Calculated properties

compound; space group; method; mean Bader charge (Mn) [e]; mean Bader charge (Mo) [e]; mean Bader charge (O) [e]
MoMnO4; I-4, No. 82; r2SCAN+U+rVV10; 1.61; 2.80; -1.10